Simulation summary

Compound  Space group  Theory  Result
Fr2ScInI6  Fm-3m  r2SCAN+D3(BJ)-ATM  volume of the unit cell (40 atoms) 1859 Å³
BaSr10Ca2  Fmmm  r2SCAN  volume of the unit cell 3019 Å³; number of atoms in the cell 52; volume per atom 58.06 Å³
Pd6Cu5As  Immm  r2SCAN  volume of the unit cell 324.5 Å³; number of atoms in the cell 24
WMoTe4  Pmn21  r2SCAN+D3(BJ)  volume of the unit cell 311.4 Å³; number of atoms in the cell 12